{"formula": "CuCo3N", "sg": "Pm-3m", "xc": "r²SCAN+SOC", "magnetic moment [μB per formula unit]": 4.97}
{"formula": "KBa6In2O6", "sg": "I4/mmm", "xc": "DFT-PBEsol", "magnetic moment [μB per formula unit]": 0.00}
{"formula": "NiFeIr2", "sg": "I-4m2", "xc": "r²SCAN+rVV10", "magnetic moment [μB per formula unit]": 3.97}
{"formula": "ZnCd3Se4", "sg": "I-42m", "xc": "r²SCAN+rVV10", "magnetic moment [μB per formula unit]": 0.00}